CN2S2F2 (Fmm2)
functional: r2SCAN+D4
net magnetic moment: 0.00 μB/formula unit